Computed values

We ran PET-MAD-S 1.6 (machine-learned potential) on Cu₂TlTe₂ in #139 and found that its cell volume V (10 atoms) is 247.7 Å³ and its volume per atom is 24.77 Å³.
When Nb2InSn in P-6m2 is calculated with r2SCAN, the cell volume V (Z = 1) is 80.04 Å³.
When In₂Al₄N₅As in #8 is calculated with PET-OMat-S (machine-learned potential), the unit cell volume (24 atoms) is 334.0 Å³.
We ran r2SCAN on Lu₃Co₂Cd in #123 and found that its unit cell volume is 119.2 Å³ and its number of atoms in the cell is 6.
When YBrCl₂ in #1 is calculated with BEEF-vdW, the unit cell volume (Z = 2) is 275.2 Å³.
We ran r2SCAN+rVV10 on ScGaO₃ in #161 and found that its cell volume V (hexagonal axes) is 318.2 Å³ and its number of formula units Z is 6.
We ran revPBE on CdSnF₆ in #148 and found that its conventional cell volume (hexagonal axes, Z = 3) is 396.0 Å³ and its volume per atom is 16.50 Å³.
When YFeRuB2 in I-4m2 is calculated with r2SCAN, the unit cell volume is 130.3 Å³ and the number of atoms in the cell is 10.
When La8C8Cl5 in P21/c is calculated with r2SCAN, the volume of the unit cell is 898.8 Å³ and the number of atoms in the cell is 42.
We ran B3LYP on KInSe₂ in #15 and found that its cell volume V (64 atoms) is 2191 Å³ and its volume per atom is 34.24 Å³.
We ran r2SCAN on TaNb₄Mo in #65 and found that its cell volume is 210.6 Å³ and its number of atoms in the cell is 12.
When tetragonal barium dioxide in #139 is calculated with PET-OMat-S (machine-learned potential), the unit-cell volume is 103.7 Å³ and the number of formula units Z is 2.
When Ta₄Al in #69 is calculated with r2SCAN, the cell volume V (Z = 4) is 352.1 Å³.
When BaSrHgBi2 in Ima2 is calculated with PBE+D3, the volume of the conventional unit cell is 771.8 Å³, the number of atoms in the cell is 20 and the volume per atom is 38.59 Å³.
We ran r2SCAN on cubic sodium magnesium trifluoride and found that its volume of the conventional unit cell is 58.75 Å³ and its number of formula units Z is 1.
When Ca₃CuZn in #12 is calculated with r2SCAN, the conventional cell volume is 556.2 Å³ and the number of formula units Z is 4.
When strontium nitride chloride in #166 is calculated with PBE, the unit cell volume (hexagonal axes, Z = 3) is 282.8 Å³.
When Hf2B3Bi in P-3m1 is calculated with r2SCAN, the unit cell volume (12 atoms) is 173.2 Å³ and the volume per atom is 14.43 Å³.
When Ca2Rh3Zn in R-3m is calculated with r2SCAN, the unit cell volume (hexagonal axes, Z = 3) is 317.3 Å³.
We ran MACE-MPA-0 (machine-learned potential) on Sr₂Cd₂SiGe in #99 and found that its cell volume is 159.1 Å³ and its number of atoms in the cell is 6.
We ran r2SCAN on Ag₅SnSb in #123 and found that its unit-cell volume is 145.9 Å³, its number of formula units Z is 1 and its volume per atom is 20.84 Å³.
We ran AFQMC on zinc-blende germanium carbide in #216 and found that its volume of the unit cell is 95.48 Å³ and its number of atoms in the cell is 8.
We ran PBE+U on Li₃FeSiO₅ in #5 and found that its unit cell volume is 337.6 Å³, its number of atoms in the cell is 40 and its volume per atom is 8.440 Å³.
When CdBr2 in P-3m1 is calculated with PBE+D3(BJ), the unit-cell volume (Z = 3) is 262.4 Å³ and the volume per atom is 29.16 Å³.